DFT results

We ran HSE06+D3 on Pt2SnS6 [P-31m] and found that its formation energy is -0.46 eV per atom.

We ran DFT (PBEsol) on Zn3MgO4 [#221] and found that its formation energy is -1.75 eV per atom.

When chalcopyrite CuBSe2 [I-42d] is calculated with r2SCAN+rVV10, the formation energy is -0.19 eV per atom.

We ran PET-OMAD-S (machine-learned potential) on a 2D form of Si3H [#164] (1-layer) (remark: doubtful: it includes the strain energy of another functional's geometry) and found that its formation energy is 0.02 eV per atom.

We ran r2SCAN meta-GGA on CsNaPb2Te3 [R3m] and found that its formation energy is -0.76 eV per atom.

We ran DFT (PBEsol) on InPd4RhSe [#123] and found that its formation energy is -0.32 eV per atom.

We ran r2SCAN meta-GGA on BiZnBaSb [#139] and found that its formation energy is -0.71 eV per atom.

When Cu2SrBaO4 [#139] is calculated with DFT (PBE), the formation energy is -1.62 eV per atom.

When LuAsO4 [I41/amd] is calculated with r2SCAN meta-GGA, the formation energy is -2.56 eV per atom.

We ran DFT (PBEsol) on LuPaIr2 [P21/c] and found that its formation energy is -0.86 eV per atom.

We ran r2SCAN meta-GGA on Sb2O2ICl [#12] and found that its formation energy is -1.10 eV per atom.

We ran MACE-MPA-0 (machine-learned potential) on VWC2 [#115] and found that its formation energy is 0.15 eV per atom.